| formula | space group | system | method | remark | result | expt. |
|---|---|---|---|---|---|---|
| Pb(SCN)2 | C2/c | - | r2SCAN+rVV10 | - | effective mass of electrons 0.96 m₀ | - |
| PbO<sub>2</sub> (lead(IV) oxide) | C2/m, no. 12 | - | LDA | - | DOS within ~0.4 eV of E<sub>F</sub> 0.348 states/eV per atom | - |
| minium (lead tetroxide) | - | - | r2SCAN+rVV10 | - | formation energy -1.20 eV per atom | formation enthalpy = -718.4 kJ/mol, or -1.064 eV/atom (298.15 K) |
| KScO<sub>2</sub> | P6<sub>3</sub>/mmc, no. 194 | P dopant on an O site, substituted fraction x = 1/16 | SCAN+rVV10 | - | net spin magnetic moment per cell 1.008 μ_B; largest local spin magnetic moment μ<sub>spin</sub> 0.334 μ_B | - |
| RbSmS<sub>2</sub> (0001) (R-3m)/Sb<sub>2</sub>Te<sub>3</sub> (0001) (R-3m) interface | - | - | r2SCAN+rVV10 | - | ideal work of separation (W<sub>sep</sub>) 0.232 J m-2; minimum interfacial distance 3.87 angstrom; interface dipole Δ -1.94 eV | - |
| AlTa<sub>3</sub>N<sub>6</sub> | C2/m, no. 12 | - | r2SCAN | - | volume 12.2 A^3/atom | - |
| La<sub>2</sub>Pd<sub>3</sub>Au<sub>4</sub> | Fmmm, no. 69 | - | r2SCAN | - | lattice constant a 5.487 angstrom; cell parameter along the b axis 9.402 angstrom; c lattice constant 13.98 angstrom; ρ<sub>calc</sub> 12.75 g cm⁻³; mean NN distance 2.850 angstrom; shortest La–neighbor distance in the first coordination shell 3.164 angstrom | - |
| ordered Cs<sub>1.5</sub>K<sub>0.5</sub>PoO<sub>3</sub> | P-3m1, no. 164 | - | HSE06 | - | calculated smallest valence-to-conduction band separation at the same k-point 4.47 eV; calculated band gap including spin-orbit coupling 4.28 eV; calculated minimum direct band gap with spin-orbit coupling 4.29 eV | - |
| Ca<sub>2</sub>MgFe(CO<sub>3</sub>)<sub>4</sub> | P-1, no. 2 | T = 300 K | r2SCAN+U | - | cutoff frequency for 50% of the phonon heat transport in 100 nm grains 86 cm-1; cutoff frequency for 90% of the phonon heat transport in 100 nm grains 211 cm-1 | - |
| CsAgMoBr<sub>6</sub> | C2, no. 5 | - | r2SCAN+U+rVV10 | - | separation of the two highest valence bands in the VBM spin channel 0.00 eV | - |
| YRh2 | Fd-3m | - | r2SCAN | - | maximum phonon energy 32 meV | - |
| Sc2GeTe | P3m1 | P3m1 order with 25% unlike pairs | BEEF-vdW | doubtful: it includes the strain energy of another functional's geometry | energy per atom referenced to the P63/mmc atomic arrangement 126.8 meV atom⁻¹ | - |
| NaY(CO3)2 | C2/c | - | r2SCAN shifted to the HSE06 gap | - | refractive index at 589 nm in a direction 36° from the a axis 1.52; refractive index at 589 nm at 52° to the c axis 1.67; refractive index along the b axis at 589 nm 1.72 | - |
| TaNb<sub>14</sub>Pt | Cmmm, no. 65 | - | r2SCAN | - | reflectance at a wavelength of 450 nm 55 %; reflectance at a wavelength of 550 nm 61 %; reflectance at a wavelength of 633 nm 65 %; reflectance at a wavelength of 650 nm 66 % | - |
| Zr4NiIr | I422 | - | r2SCAN | - | Zr 4d projected DOS at the Fermi level (states/eV per Zr atom) 1.30; Ni 3d projected DOS at the Fermi level (states/eV per Ni atom) 0.54; Ir 5d projected DOS at the Fermi level (states/eV per Ir atom) 0.40 | - |
| Ti<sub>4</sub>N<sub>3</sub>O | Cmmm, no. 65 | with the lattice vectors of Zr<sub>4</sub>N<sub>3</sub>O | r2SCAN | - | DOS within ~0.2 eV of E<sub>F</sub> 0.477 states/eV per atom | - |
| La3SiN3Se2 | R-3 | - | r2SCAN | - | zz component of the Si electric-field-gradient tensor in its principal axis system 1.35 ×10²¹ V/m²; asymmetry parameter η of the Si EFG tensor 0.28 | - |
| CoNi2AuN | P4/mmm | - | r2SCAN | - | ε″ (interband, 0.5 eV) 50; ε″ (interband, 0.75 eV) 30; ε″ (interband, 1 eV) 28; ε″ (interband, 1.25 eV) 22; ε″ (interband, 1.5 eV) 17; ε″ (interband, 2 eV) 16 | - |
| LaAgSe<sub>2</sub> | P2<sub>1</sub>/c, no. 14 | - | r2SCAN and r2SCAN+rVV10 | - | maximum polar-mode LO frequency ω<sub>LO</sub> 207 cm-1 | - |
| HfVCN | P-6m2 | on the lattice of HfNbCN | revTPSS | doubtful: the average over energy may be far from the value at the Fermi level itself, and can even change the other way | DOS within ~0.2 eV of E<sub>F</sub> 0.223 states/eV per atom | - |
| In<sub>2</sub>Te<sub>3</sub> (diindium tritelluride) | Cmc2<sub>1</sub>, no. 36 | - | HSE06+D3 | - | calculated E<sub>gap</sub> 0.80 eV | In2Te3 (α, F-43m): band gap = 1.12 eV (thermal gap, Hall effect) |
| Cs3KTh2Se6 | C2/m | - | r2SCAN+rVV10 | - | Th–Se nearest-neighbor distance 2.75 angstrom; K–Se nearest-neighbor distance 3.24 angstrom; Cs–Se nearest-neighbor distance 3.48 angstrom | - |
| MgRuIr<sub>6</sub> | P4/mmm, no. 123 | - | r2SCAN | - | CIELAB lightness L* 89; colour parameter a* 0.00; CIELAB b* (+ yellow, − blue) 1; chroma C* 1 | - |
| NiAu2AlO6 | C2/c | - | r2SCAN+U | - | size of the spin moment per nickel atom with spin-orbit interaction included 0.99 μ_B | - |